Computed values

When VNi5 [C2/m] is calculated with r2SCAN meta-GGA, the atomic volume is 10.7 A^3/atom. When Gd2SbO2 [I4/mmm] is calculated with HSE06 hybrid DFT, the atomic volume is 20.3 A^3/atom. When Ra2ZrSnO6 [Fm-3m] ((001)-plane biaxial strain: -1%) is calculated with r2SCAN meta-GGA, the atomic volume is 14.7 A^3/atom. When In2Al3P2Sb3 [R3m] is calculated with AM05, the atomic volume is 27.8 A^3/atom. When SrPd3Se4 [Pm-3n] is calculated with r2SCAN meta-GGA, the atomic volume is 22.1 A^3/atom. We ran PET-OMat-S (machine-learned potential) on SrH2PbO2BrCl [Cm] and found that its atomic volume is 19.6 A^3/atom. We ran r²SCAN+U on Ni3NbO6 [C2] and found that its atomic volume is 11.2 A^3/atom. When Cu3HgCo4S8 [R-3m] is calculated with DFT (PBEsol), the atomic volume is 16.0 A^3/atom. When SrAg5In7 [Imm2] is calculated with r2SCAN meta-GGA, the atomic volume is 22.2 A^3/atom. When In3AlN3Sb [Pmm2] is calculated with DFT-LDA, the atomic volume is 17.5 A^3/atom. We ran HSE06 hybrid DFT on Al4NSb3 [I-42m] and found that its atomic volume is 22.7 A^3/atom. We ran r²SCAN+rVV10 on AcCuSb2 [P4/nmm] and found that its atomic volume is 26.6 A^3/atom. When ThCr2Si2-type LaNi2As2 is calculated with r2SCAN meta-GGA, the atomic volume is 17.3 A^3/atom. We ran r2SCAN meta-GGA on Er11In6Ge4 [I4/mmm] and found that its atomic volume is 24.7 A^3/atom. When Na3Y3PaSe8 [R-3m] is calculated with r²SCAN+rVV10, the atomic volume is 27.0 A^3/atom. When Sr2Cu2ZrSe5 [C2/m] is calculated with r2SCAN meta-GGA, the atomic volume is 23.5 A^3/atom.